DFT results

Task: estimate the PET-MAD-S 1.6 (machine-learned potential) result for CaLiIn5 (P4/mmm, no. 123).
Answer: lowest zone-centre optic mode frequency (negative when imaginary) 51.40 1/cm

Task: estimate the DFT (r2SCAN) result for Zr5S2 (C2/c, no. 15).
Answer: unscreened Drude plasma energy 2.23 eV, unscreened plasma energy (minimum over polarisation directions) 1.63 eV, lowest plasmon frequency 19.25 eV, solar-weighted absorptance of an optically thick sample 42 %, fraction of daylight transmitted by a 10-nm-thick film 20 % and width of the hyperbolic frequency range 0.00 eV

Q: What does DFT (r2SCAN) give for Mg6Ir11B5 (Pmm2, no. 25)?
A: The Ir 5d electron count per atom (filled states) is 8.1, the iridium 5d band centre (filled states only, Fermi level at zero) is -3.16 eV, the B 2p electron count per atom (filled states) is 2.6 and the boron 2p band centre (filled states only, Fermi level at zero) is -5.09 eV.

Q: What does r2SCAN+rVV10 with HSE06 band edges give for the Vac(H) defect in LiTlHPO3 (C2, no. 5) (in equilibrium with the host's decomposition products)?
A: The formation energy in the +1 charge state with the Fermi level at the valence band maximum is -1.47 eV, the formation energy in the 0 charge state with the Fermi level at the valence band maximum is 1.65 eV, the formation energy in the -1 charge state with the Fermi level at the valence band maximum is 4.55 eV, the formation energy in the -2 charge state with the Fermi level at the valence band maximum is 9.36 eV and the formation energy in the -3 charge state with the Fermi level at the valence band maximum is 14.29 eV.

Q: What does DFT (r2SCAN) give for NaNbO2 (P63/mmc, no. 194)?
A: The electron effective mass in the ab plane is 1.8 mₑ and the effective electron mass in the c direction is 1.2 mₑ.

Task: estimate the DFT (r2SCAN) result for ZnAlCrS4 (Imma) (at 300 K).
Answer: frequency at 50% cumulative lattice thermal conductivity for 100 nm grains 88 1/cm and frequency at 90% cumulative lattice thermal conductivity for 100 nm grains 203 1/cm

Task: estimate the r2SCAN+rVV10 result for Bi2In2Te5 (10-10) (P-3m1, no. 164) (top layer BiTe2, then In2Te).
Answer: mean in-plane tensile surface stress 0.9 N/m

Q: What does hybrid DFT (HSE06) give for CrO2 (chromium(IV) oxide) (Fm-3m, no. 225) (lattice fixed to that of WO2)?
A: The lowest zone-centre optic mode frequency (negative when imaginary) is 218.7 1/cm.